Task: estimate the PBEsol+DMFT result for Heusler SnNiRh2(110) surface (4.3 Å thin film).
Answer: γel 31.776 mJ/(mol K²)

Task: estimate the PBEsol+DMFT result for tetragonal AlGa4Fe [I4/mcm].
Answer: γel 16.704 mJ/(mol K²)

Task: estimate the PBEsol+DMFT result for trigonal Pb2V3TiGe2 [P3m1].
Answer: γel 28.592 mJ/(mol K²)

Q: What does PBEsol+DMFT give for monoclinic CdPd5 [C2/m]?
A: The γel is 14.544 mJ/(mol K²).

Task: estimate the PBEsol+DMFT result for monoclinic VHfSe2Te2 [P2/m] (lattice parameters set to HfZrSe2Te2 values).
Answer: γel 57.972 mJ/(mol K²)

Q: What does PBEsol+DMFT give for 1T-TiTe2 [P-3m1]?
A: The γel is 3.792 mJ/(mol K²).

Task: estimate the PBEsol+DMFT result for tetragonal NiCu2Ir [I4/mmm] (-1.6% biaxial strain parallel to (100)).
Answer: γel 21.920 mJ/(mol K²)

Q: What does PBEsol+DMFT give for orthorhombic PtRhFeV [Pmmm] (pressurized to 6 GPa)?
A: The γel is 17.836 mJ/(mol K²).

Task: estimate the PBEsol+DMFT result for Ta3NbB4 [Pm-3m].
Answer: γel 3.288 mJ/(mol K²)

When VC0.5 (alloy, orthorhombic, Pbcn) is measured, the Sommerfeld coefficient is 2.27 mJ/(mol K²).
Task: estimate the PBEsol+DMFT result for trigonal CV2 [P-3m1].
Answer: γel 3.117 mJ/(mol K²)

Task: estimate the PBEsol+DMFT result for HfTiLi [P4/nmm].
Answer: γel 5.688 mJ/(mol K²)

Task: estimate the PBEsol+DMFT result for orthorhombic Mo2VHfN2 [Amm2].
Answer: γel 12.162 mJ/(mol K²)

Q: What does PBEsol+DMFT give for monoclinic NiCr3P4 [Cc]?
A: The γel is 26.304 mJ/(mol K²).

Q: What does PBEsol+DMFT give for TiCo2P2 [P-3m1]?
A: The γel is 12.835 mJ/(mol K²).

Task: estimate the PBEsol+DMFT result for rhombohedral AgRuCa2O6 [R3].
Answer: γel 40.43 mJ/(mol K²)

Q: What does PBEsol+DMFT give for the (001) surface of Co2Ag2Cu [C2/m] (11.0 Å film)?
A: The γel is 114.55 mJ/(mol K²).

Task: estimate the PBEsol+DMFT result for orthorhombic InNbTi2 [Cmmm].
Answer: γel 11.496 mJ/(mol K²)

Q: What does PBEsol+DMFT give for monoclinic AgNi4Sb [C2/m]?
A: The γel is 19.140 mJ/(mol K²).

Task: estimate the PBEsol+DMFT result for trigonal Ti2TaO6 [P-31m].
Answer: γel 22.950 mJ/(mol K²)

Q: What does PBEsol+DMFT give for trigonal W5Ti4 [P-3m1]?
A: The γel is 29.187 mJ/(mol K²).

Task: estimate the PBEsol+DMFT result for Ti2Al3 [I4/mmm].
Answer: γel 9.930 mJ/(mol K²)

Q: What does PBEsol+DMFT give for tetragonal Zn6Cu4PdCo [I4/mmm]?
A: The γel is 10.99 mJ/(mol K²).

Task: estimate the PBEsol+DMFT result for orthorhombic Fe2Mn2YLaP4 [C222].
Answer: γel 18.01 mJ/(mol K²)

Q: What does PBEsol+DMFT give for orthorhombic NiTaSi2 [Cmcm]?
A: The γel is 4.720 mJ/(mol K²).